DFT results

HfRhCuSn (F-43m) by DFT-HSE06 => theoretical electronic band gap 0.06 eV